Computed values

compound	symmetry	system	functional	remark	result	lab value
CuPtO2	No. 53	at T = 600 K	DFT (r2SCAN)	-	lattice thermal conductivity (κ_l) along [100] 22 W m-1 K-1; κ_L along b 16 W m-1 K-1; c-axis lattice thermal conductivity 21 W m-1 K-1	-
ZnTa2O6	P42/mnm	at 300 K	DFT (r2SCAN)	-	κ_lat 4.4 W m-1 K-1; phonon thermal conductivity of the isotopically pure crystal 4.4 W m-1 K-1; lattice contribution to the thermal conductivity with 100 nm grains 3.5 W m-1 K-1; phonon thermal diffusivity D_ph 1.6 mm²/s; volumetric heat capacity at constant volume 2.77 MJ/(m³ K); heat-capacity-weighted anharmonic phonon linewidth as a percentage of frequency 4.3	-
Ti3NbN4	No. 221	at T = 600 K	DFT (r2SCAN)	metallic, and in good metals electrons carry most of the heat; by r2SCAN, their part is 28 W/(m K) at 300 K; the lattice part leaves out scattering by electrons, so may be too high	κ_lat 15 W m-1 K-1; phonon thermal conductivity of the isotopically pure crystal 15 W m-1 K-1; lattice contribution to the thermal conductivity with 100 nm grains 9.2 W m-1 K-1; phonon thermal diffusivity D_ph 3.7 mm²/s; volumetric heat capacity at constant volume 3.90 MJ/(m³ K); heat-capacity-weighted anharmonic phonon linewidth as a percentage of frequency 2.1	-
Ac2NiO4	I4/mmm	at 300 K	r2SCAN+U	-	κ_lat 3.1 W m-1 K-1; phonon thermal conductivity of the isotopically pure crystal 3.1 W m-1 K-1; lattice contribution to the thermal conductivity with 100 nm grains 2.3 W m-1 K-1; phonon thermal diffusivity D_ph 1.3 mm²/s; volumetric heat capacity at constant volume 2.44 MJ/(m³ K); heat-capacity-weighted anharmonic phonon linewidth as a percentage of frequency 6.2	-
YWN3	No. 161	at T = 300 K	DFT (r2SCAN)	-	κ_lat 7.7 W m-1 K-1; phonon thermal conductivity of the isotopically pure crystal 7.7 W m-1 K-1; lattice contribution to the thermal conductivity with 100 nm grains 5.0 W m-1 K-1; phonon thermal diffusivity D_ph 3.0 mm²/s; volumetric heat capacity at constant volume 2.54 MJ/(m³ K); heat-capacity-weighted anharmonic phonon linewidth as a percentage of frequency 2.3	-
PdAuF5	No. 2	at T = 300 K	DFT (r2SCAN)	-	lattice thermal conductivity (κ_l) along [100] 2.1 W m-1 K-1; κ_L along b 2.6 W m-1 K-1; c-axis lattice thermal conductivity 2.9 W m-1 K-1	-
Y2GeO5	Pnma	at 600 K	DFT (r2SCAN)	-	lattice thermal conductivity (κ_l) along [100] 3.7 W m-1 K-1; κ_L along b 6.1 W m-1 K-1; c-axis lattice thermal conductivity 3.6 W m-1 K-1	-
CdGeO3 perovskite	Pnma	at 300 K	DFT (r2SCAN)	-	κ_lat 7.0 W m-1 K-1; phonon thermal conductivity of the isotopically pure crystal 7.1 W m-1 K-1; lattice contribution to the thermal conductivity with 100 nm grains 4.6 W m-1 K-1; phonon thermal diffusivity D_ph 2.2 mm²/s; volumetric heat capacity at constant volume 3.14 MJ/(m³ K); heat-capacity-weighted anharmonic phonon linewidth as a percentage of frequency 2.6	-
Ga5As3S3	No. 25	at T = 600 K	DFT (r2SCAN)	-	lattice thermal conductivity (κ_l) along [100] 8.7 W m-1 K-1; κ_L along b 3.5 W m-1 K-1; c-axis lattice thermal conductivity 5.7 W m-1 K-1	-
YInS3	P21/m	at 300 K	r2SCAN+rVV10	-	lattice thermal conductivity (κ_l) along [100] 1.2 W m-1 K-1; κ_L along b 2.4 W m-1 K-1; c-axis lattice thermal conductivity 1.5 W m-1 K-1	-
Cu2SnTe3	No. 44	at T = 300 K	r2SCAN+rVV10	-	κ_lat 8.3 W m-1 K-1; phonon thermal conductivity of the isotopically pure crystal 8.5 W m-1 K-1; lattice contribution to the thermal conductivity with 100 nm grains 4.0 W m-1 K-1; phonon thermal diffusivity D_ph 5.9 mm²/s; volumetric heat capacity at constant volume 1.42 MJ/(m³ K); heat-capacity-weighted anharmonic phonon linewidth as a percentage of frequency 1.4	Cu2SnTe3 (phase not stated): thermal conductivity = 14.4 W/(m K) (polycrystal, 298 K)
K2Ge(IO3)6	No. 148	at T = 300 K	DFT (r2SCAN)	-	lattice thermal conductivity (κ_l) along [100] 1.7 W m-1 K-1; κ_L along b 1.7 W m-1 K-1; c-axis lattice thermal conductivity 1.4 W m-1 K-1	-